r²SCAN+rVV10 gives the francium gold chloride Fr4AuCl3 (space group #65) a ΔE_hull of 66 meV atom⁻¹, a density of 5.53 g/cm^3 and a heat of formation with spin-orbit effects included of -1.692 eV/atom. r2SCAN predicts that the Au-In-Sn compound Au3InSn (space group #59) has an Au 5d orbital occupancy per atom of 9.7, a mean energy of the filled gold 5d states measured from the Fermi level of -4.83 eV, an In 5s orbital occupancy per atom of 1.3, a mean energy of the filled indium 5s states measured from the Fermi level of -5.70 eV, an In 5p orbital occupancy per atom of 2.1 and a mean energy of the filled indium 5p states measured from the Fermi level of -4.05 eV.